DFT results

| compound | space group | system | method | remark | result |
|---|---|---|---|---|---|
| 4H-silicon carbide | - | B-vacancy pair (B_C–V_Si) | HSE | B_C–v_Si(0) can rearrange into a lower defect; B_C–v_Si can rearrange into a lower defect; v_Si can rearrange into a lower defect | binding energy (positive if they attract) (B_C(0) + v_Si(0) → B_C–v_Si(0)) 1.91 eV |
| wurtzite gallium(III) nitride | P6₃mc, No. 186 | Li-Zn pair (Li_Ga–Zn_Ga) | r²SCAN | the host may rearrange around Li_Ga–Zn_Ga(0) | binding energy (positive if they attract) (Li_Ga(0) + Zn_Ga(0) → Li_Ga–Zn_Ga(0)) 0.19 eV |
| HfO2 | Pca21 | Mg on Hf's site next to interstitial H | HSE | the host may rearrange around Mg_Hf(0) | binding energy (positive if they attract) (between neutral defects) 4.99 eV |
| alpha-quartz germanium oxide | P3₁21, No. 152 | Si-H pair (Si_Ge–Hᵢ) | HSE | the host may rearrange around Si_Ge–H_i(-1); the host may rearrange around H_i(-1) | binding energy (positive if they attract) (Fermi level at the conduction band's bottom) 0.00 eV |